Computed values

At the DFT-HSE06 level, ordered In0.6Ga0.4P0.2As0.8 [Cm, No. 8] shows a unit-cell volume (20 atoms) of 511.9 Å³.
At the DFT-r2SCAN level, La2MgIr2 [Immm, No. 71] shows a unit-cell volume (Z = 2) of 230.4 Å³ and a volume per atom of 23.04 Å³.
According to DFT-r2SCAN, MgO has a unit cell volume of 73.82 Å³ and a number of formula units Z of 4.
According to MACE-MPA-0 (machine-learned potential), SrFeRhP2 [I-4m2, No. 119] has a volume of the conventional unit cell (10 atoms) of 177.3 Å³ and a volume per atom of 17.73 Å³.
According to DFT-PBEsol, K2AgVS4 [Fddd, No. 70] has a cell volume of 1611 Å³ and a number of formula units Z of 8.
According to DFT-PBEsol, Rb2CaThO4 [P2/m, No. 10] has a cell volume V (Z = 1) of 144.4 Å³.
According to DFT-r2SCAN, Ca2YCu3 [P4/mmm, No. 123] has a cell volume V (Z = 1) of 130.2 Å³.
According to DFT-r2SCAN, FrScTe2 [P63/mmc, No. 194] has a unit cell volume of 296.4 Å³ and a number of formula units Z of 2.
According to DFT-r2SCAN, TlAgS [P-6m2, No. 187] has a cell volume V (Z = 1) of 73.34 Å³.
At the WC level, chalcopyrite ZnSnP2 [I-42d, No. 122] shows a unit cell volume of 356.6 Å³ and a number of formula units Z of 4.
At the r2SCAN+D3(BJ)-ATM level, FrCs3Br4 [Cmmm] shows a cell volume V (16 atoms) of 779.7 Å³.
At the DFT-r2SCAN level, BaCo2P4 [I4/mmm] shows a cell volume V (Z = 2) of 241.2 Å³ and a volume per atom of 17.23 Å³.
At the BLYP level, γ-Mg2GeO4 shows a unit cell volume (Z = 8) of 593.0 Å³.
At the DFT-HSE06 level, chalcopyrite CdGeAs2 [I-42d] shows a cell volume V of 405.3 Å³, a number of formula units Z of 4 and a volume per atom of 25.33 Å³.
According to DFT-HSE06, RuCoGa2 [C2/m] has a unit cell volume of 100.4 Å³ and a number of atoms in the cell of 8.
At the DFT-PBEsol level, CsInSnF6 [P312, No. 149] shows a unit cell volume of 206.1 Å³, a number of formula units Z of 1 and a volume per atom of 22.90 Å³.